First-principles data

Crystal; Symmetry; Case; experiment; Theory; Remark; Result
benjaminite (Bi7Ag3S12); -; -; -; r²SCAN+rVV10; -; "volumetric mass density 6.84 g cm⁻³; energy relative to competing phases 2 meV atom⁻¹; cohesive energy per atom 3.31 eV per atom"
Al4Fe2Zn3O12; C2/m, monoclinic; -; -; r²SCAN+U; -; formation energy -2.5 eV per atom
In2PdIr; Fm-3m, cubic; -; -; DFT (r2SCAN); -; "plasma frequency 6.82 eV; rms electron group velocity at E_F 7.95 ×10⁵ m/s; ρλ 9.31 ×10⁻¹⁶ Ω m²"
C16 NiZr2; -; spin-orbit: if heavy; superconducting temperature 1.52 K; isotropic Eliashberg theory in r²SCAN; -; superconducting critical temperature T_c from the isotropic Eliashberg equations 4.8 K
ReTi2Sr3O9; P-3m1, trigonal; -; -; r²SCAN+U; -; magnetic moment 0.0 μB per atom
Al2BAs3; P3m1, trigonal; -; -; hybrid DFT (HSE06); -; calculated minimum direct band gap 1.213 eV
wurtzite GaN; P63mc; interstitial H next to interstitial N; -; hybrid DFT (HSE06); shallow levels aren't counted; "most positive stable charge state 2 e; most negative thermodynamically stable charge state 0 e"
TiNBr; R-3m; +1.5% biaxial strain in the (0001) plane, other dimensions held; -; rev-vdW-DF2; -; "elastic strain energy 4.817 meV atom⁻¹; half-trace of the in-plane stress tensor (compression negative) 3.169 GPa"